GGA-PBEsol gives trigonal BaSr2Bi2 [P-3m1] a minimum optical phonon frequency ω_min at the Γ point (imaginary modes negative) of 52.37 cm-1.

r²SCAN predicts that monoclinic Ba2Cu2Cd2S5 [C2/m] (-1% uniaxial strain along [001]) has a minimum optical phonon frequency ω_min at the Γ point (imaginary modes negative) of 41.68 cm-1, an ε_∞ (isotropic average) of 6.218 and a long-wavelength refractive index n_∞ averaged over polarisation directions of 2.494.

r²SCAN gives orthorhombic calcium dioxide (CaO2) [Cmcm] a minimum optical phonon frequency ω_min at the Γ point (imaginary modes negative) of -31.46 cm-1.

rVV10 predicts that C2H6Zn [P21/c] (at 8 GPa) has a minimum optical phonon frequency ω_min at the Γ point (imaginary modes negative) of 80.99 cm-1.

r²SCAN gives orthorhombic RbAuS2 [Pmmm] a minimum optical phonon frequency ω_min at the Γ point (imaginary modes negative) of 65.82 cm-1, a lattice thermal conductivity (κ_xx + κ_yy + κ_zz)/3 at 300 K of 2.949 W m⁻¹ K⁻¹ and an isotropic average of the lattice thermal conductivity tensor at 300 K in the absence of isotopic disorder of 2.983 W m⁻¹ K⁻¹.

r²SCAN predicts that Cu2GeS2Se [Imm2] (+1% biaxial strain in the (001) plane) has a minimum optical phonon frequency ω_min at the Γ point (imaginary modes negative) of 67.99 cm-1.

SevenNet-0 (machine-learned potential) predicts that Zn7STe6 [R-3m] has a minimum optical phonon frequency ω_min at the Γ point (imaginary modes negative) of -146.0 cm-1.

PET-OMat-S (machine-learned potential) predicts that monoclinic Ca2Cu2Cr2TeS5 [Pm] has a minimum optical phonon frequency ω_min at the Γ point (imaginary modes negative) of 62.73 cm-1.